Calculated properties

* La6CoIrAu2 (#14): r2SCAN density of states at the Fermi energy including spin-orbit interaction 0.97 per eV per atom